compound & space group & functional & result \\
\hline
ZnCaO2 & #59 & MACE-MPA-0 (machine-learned potential) & unit-cell volume 96.94 Å³; number of formula units Z 2 \\
V3CaO6 & #137 & DFT-r2SCAN & unit-cell volume 411.6 Å³; number of atoms in the cell 40 \\
PaCsSe2Cl & #11 & r²SCAN+rVV10 & unit-cell volume 360.1 Å³; number of atoms in the cell 10 \\
AgNi4 & #87 & SevenNet-l3i5 (machine-learned potential) & unit-cell volume 122.2 Å³; number of atoms in the cell 10 \\
Li4SrSb2 & R-3m & B1WC & unit-cell volume (hexagonal axes, Z = 3) 474.1 Å³ \\
InAuAs2 & C2/m & DFT-r2SCAN & unit-cell volume (8 atoms) 179.1 Å³ \\
TcCaSiO5 & #15 & DFT-r2SCAN & unit-cell volume 379.5 Å³; number of formula units Z 4 \\
Sn3GeO8 & C2/m & PET-OMat-S (machine-learned potential) & unit-cell volume 284.9 Å³; number of atoms in the cell 24 \\
Au2VNb2 & #139 & DFT-HSE06 & unit-cell volume 166.4 Å³; number of atoms in the cell 10 \\
Hf2ON2 & #1 & DFT-r2SCAN & unit-cell volume (Z = 8) 507.6 Å³ \\
MgSr6Ba2 & #71 & DFT-r2SCAN & unit-cell volume (Z = 2) 1010 Å³; volume per atom 56.10 Å³ \\
WVPd4 & P4/mmm & SOGGA & unit-cell volume 85.22 Å³; number of formula units Z 1 \\
Al2GaIn2As5 & #119 & mBEEF & unit-cell volume 501.0 Å³; number of formula units Z 2; volume per atom 25.05 Å³ \\
YLu3Te6 & #12 & r²SCAN+rVV10 & unit-cell volume 1325 Å³; number of atoms in the cell 40 \\
RhIrSrS6 & #149 & DFT-PBEsol & unit-cell volume 177.8 Å³; number of atoms in the cell 9; volume per atom 19.75 Å³ \\
CuKCsBrCl6 & #129 & DFT-PBEsol & unit-cell volume 566.3 Å³; number of formula units Z 2 \\
Rh2LaP2 & #139 & PET-OMat-S (machine-learned potential) & unit-cell volume (10 atoms) 176.7 Å³ \\
AlGaNSb & #160 & DFT (LDA) & unit-cell volume (hexagonal axes, Z = 3) 213.4 Å³; volume per atom 17.78 Å³ \\
InZr3 & #194 & MACE-MPA-0 (machine-learned potential) & unit-cell volume 179.9 Å³; number of formula units Z 2 \\
CaTl3Na3I8 & #166 & r²SCAN+rVV10 & unit-cell volume (hexagonal axes) 1764 Å³; number of atoms in the cell 45 \\
SnNb3CsSb4 & #191 & DFT-r2SCAN & unit-cell volume (9 atoms) 277.1 Å³ \\
BiPtNa2 & #216 & DFT-r2SCAN & unit-cell volume (16 atoms) 331.7 Å³ \\
TaZr2Mg & #65 & DFT-r2SCAN & unit-cell volume 172.7 Å³; number of atoms in the cell 8; volume per atom 21.59 Å³ \\
GaP & - & SevenNet-0 (machine-learned potential) & unit-cell volume (8 atoms) 167.1 Å³ \\